Simulation summary

crystal & symmetry & system & theory & remark & electron effective mass m* [m_0] \\
\hline
MnSbO2I & P21/m, No. 11 & - & PBEsol & not the ground state & 0.96 \\
CaKRb2Br5 & Immm, No. 71 & - & r2SCAN+rVV10 & - & 0.43 \\
PdNa2Te2 & Cmc21, No. 36 & - & r2SCAN+rVV10 & - & 0.49 \\
CeFeP2O8 & P-3, No. 147 & - & r2SCAN+U & - & 12.00 \\
MgCaSrBaSi2O8 & P3m1, No. 156 & - & r2SCAN & - & 0.45 \\
HgLi2Cl3I & P1, No. 1 & - & LDA & - & 0.44 \\
RuY3O7 & C2221, No. 20 & - & r2SCAN & - & 1.40 \\
Na6RbSbO6 & R-3m, No. 166 & - & r2SCAN & - & 0.36 \\
HfNbP3O12 & R3c, No. 161 & - & r2SCAN & - & 3.30 \\
Ca4O2TeSe & Amm2, No. 38 & - & SG4 & - & 0.33 \\
C12H22Si2 & P21/c, No. 14 & - & r2SCAN+rVV10 & - & 9.80 \\
Rb4HI2Cl & P2/m, No. 10 & - & r2SCAN+rVV10 & - & 0.99 \\
GdYCu2O2Se2 & P4mm & - & r2SCAN & - & 0.31 \\
Tl3K3H4F2 & C2, No. 5 & on the lattice of Cs3K3H4F2 & HSE06 & - & 0.63 \\
In2AuCuS4 & Fmm2, No. 42 & - & r2SCAN & - & 0.24 \\
Pb3P2S8 & P213 & - & r2SCAN+rVV10 & - & 2.20 \\
NbSbO5 & C2/c, No. 15 & - & r2SCAN & - & 0.76 \\
Ag2CuGd3O6 & C2/m, No. 12 & - & r2SCAN & - & 0.60 \\
SnSrSe2 & P4/mmm, No. 123 & - & r2SCAN+rVV10 & - & 0.11 \\
Al2Sr3O6 & I4/mmm, No. 139 & -1.2% biaxial strain in the (100) plane & LAK & - & 0.65 \\
Sr4PBiS & I4mm, No. 107 & at 1 GPa & HSE06 & - & 0.13 \\
Cd4SF6 & P42/nmc, No. 137 & - & r2SCAN & - & 0.34 \\
V2Nb2BaO11 & R-3m, No. 166 & - & r2SCAN & - & 1.20 \\
Mg2Li2Sr3P4 & P-3m1, No. 164 & - & r2SCAN+SOC & - & 0.43 \\